Calculations on Ho3Ag3Ga8 (space group Immm, orthorhombic) with DFT (r2SCAN) (remark: metallic, and in good metals electrons carry most of the heat) yield a Pugh's ratio B/G of 1.79, a longitudinal sound velocity vL of 4.25 km s⁻¹, a shear sound velocity of 2.40 km s⁻¹, an average acoustic velocity of 2.67 km s⁻¹, a θD of 301 K and a theoretical minimum κL of 0.72 W m⁻¹ K⁻¹.

Calculations on elpasolite Cs2NaBiF6 with DFT (r2SCAN) yield a Pugh's ratio B/G of 1.89, a longitudinal sound velocity vL of 3.44 km s⁻¹, a shear sound velocity of 1.92 km s⁻¹, an average acoustic velocity of 2.14 km s⁻¹, a θD of 238 K and a theoretical minimum κL of 0.57 W m⁻¹ K⁻¹.

With DFT (r2SCAN), we obtain for YNi4Ga6 (space group P-6m2, hexagonal) (remark: metallic, and in good metals electrons carry most of the heat) a Pugh's ratio B/G of 2.67, a longitudinal sound velocity vL of 5.05 km s⁻¹, a shear sound velocity of 2.52 km s⁻¹, an average acoustic velocity of 2.83 km s⁻¹, a θD of 346 K and a theoretical minimum κL of 0.95 W m⁻¹ K⁻¹.

Calculations on InGa2MoO6 (space group C2/c, monoclinic) with r2SCAN+U yield a Pugh's ratio B/G of 2.72, a longitudinal sound velocity vL of 6.47 km s⁻¹, a shear sound velocity of 3.21 km s⁻¹, an average acoustic velocity of 3.61 km s⁻¹, a θD of 467 K and a theoretical minimum κL of 1.4 W m⁻¹ K⁻¹.

Calculations on scandium oxysulphide (space group P-3m1, trigonal) with DFT (r2SCAN) yield a Pugh's ratio B/G of 1.86, a longitudinal sound velocity vL of 8.23 km s⁻¹, a shear sound velocity of 4.61 km s⁻¹, an average acoustic velocity of 5.13 km s⁻¹, a θD of 641 K and a theoretical minimum κL of 1.7 W m⁻¹ K⁻¹.

Calculations on Hf3NiPdAuAl3 (space group P-6, hexagonal) with DFT (r2SCAN) (remark: metallic, and in good metals electrons carry most of the heat) yield a Pugh's ratio B/G of 2.52, a longitudinal sound velocity vL of 4.72 km s⁻¹, a shear sound velocity of 2.40 km s⁻¹, an average acoustic velocity of 2.69 km s⁻¹, a θD of 311 K and a theoretical minimum κL of 0.80 W m⁻¹ K⁻¹.

With DFT (r2SCAN), we obtain for TiIrCuGa (space group F-43m, cubic) (remark: metallic, and in good metals electrons carry most of the heat) a Pugh's ratio B/G of 4.63, a longitudinal sound velocity vL of 4.77 km s⁻¹, a shear sound velocity of 1.95 km s⁻¹, an average acoustic velocity of 2.21 km s⁻¹, a θD of 273 K and a theoretical minimum κL of 0.83 W m⁻¹ K⁻¹.

With DFT (r2SCAN), we obtain for Pr2Zn3Ge6 (space group Cmcm, orthorhombic) (remark: metallic, and in good metals electrons carry most of the heat) a Pugh's ratio B/G of 1.54, a longitudinal sound velocity vL of 4.66 km s⁻¹, a shear sound velocity of 2.75 km s⁻¹, an average acoustic velocity of 3.04 km s⁻¹, a θD of 334 K and a theoretical minimum κL of 0.77 W m⁻¹ K⁻¹.

With r2SCAN+rVV10, we obtain for Bi6SnTe10 (space group R-3m) a Pugh's ratio B/G of 1.59, a longitudinal sound velocity vL of 2.76 km s⁻¹, a shear sound velocity of 1.61 km s⁻¹, an average acoustic velocity of 1.79 km s⁻¹, a θD of 163 K and a theoretical minimum κL of 0.31 W m⁻¹ K⁻¹.

With r2SCAN+rVV10, we obtain for InGeS3 (space group C2/m, monoclinic) a Pugh's ratio B/G of 1.89, a longitudinal sound velocity vL of 3.70 km s⁻¹, a shear sound velocity of 2.06 km s⁻¹, an average acoustic velocity of 2.30 km s⁻¹, a θD of 242 K and a theoretical minimum κL of 0.54 W m⁻¹ K⁻¹.

With DFT (r2SCAN), we obtain for Ca2Pd2Si (space group Fdd2, orthorhombic) (remark: metallic, and in good metals electrons carry most of the heat) a Pugh's ratio B/G of 2.46, a longitudinal sound velocity vL of 4.57 km s⁻¹, a shear sound velocity of 2.35 km s⁻¹, an average acoustic velocity of 2.63 km s⁻¹, a θD of 284 K and a theoretical minimum κL of 0.68 W m⁻¹ K⁻¹.

With DFT (r2SCAN), we obtain for Ba3Rh2WO9 (space group P6_3/mmc, hexagonal) a Pugh's ratio B/G of 2.30, a longitudinal sound velocity vL of 5.44 km s⁻¹, a shear sound velocity of 2.85 km s⁻¹, an average acoustic velocity of 3.19 km s⁻¹, a θD of 398 K and a theoretical minimum κL of 1.1 W m⁻¹ K⁻¹.

With DFT (r2SCAN), we obtain for Y3NiPd2In3 (space group P-62m) (remark: metallic, and in good metals electrons carry most of the heat) a Pugh's ratio B/G of 3.44, a longitudinal sound velocity vL of 4.12 km s⁻¹, a shear sound velocity of 1.89 km s⁻¹, an average acoustic velocity of 2.13 km s⁻¹, a θD of 229 K and a theoretical minimum κL of 0.57 W m⁻¹ K⁻¹.

With r2SCAN+rVV10, we obtain for BaSm2Te4 (space group Pnma, orthorhombic) a Pugh's ratio B/G of 2.04, a longitudinal sound velocity vL of 3.33 km s⁻¹, a shear sound velocity of 1.81 km s⁻¹, an average acoustic velocity of 2.02 km s⁻¹, a θD of 182 K and a theoretical minimum κL of 0.35 W m⁻¹ K⁻¹.

Calculations on NiMnO2(OH) (space group Cmc2_1, orthorhombic) with r2SCAN+U yield a Pugh's ratio B/G of 2.09, a longitudinal sound velocity vL of 7.00 km s⁻¹, a shear sound velocity of 3.78 km s⁻¹, an average acoustic velocity of 4.22 km s⁻¹, a θD of 600 K and a theoretical minimum κL of 1.8 W m⁻¹ K⁻¹.

Calculations on orthorhombic CaVO3 (space group Pnma) with r2SCAN+U yield a Pugh's ratio B/G of 1.85, a longitudinal sound velocity vL of 8.63 km s⁻¹, a shear sound velocity of 4.83 km s⁻¹, an average acoustic velocity of 5.38 km s⁻¹, a θD of 725 K and a theoretical minimum κL of 2.1 W m⁻¹ K⁻¹. As measured, it has a Debye temperature of 368 K.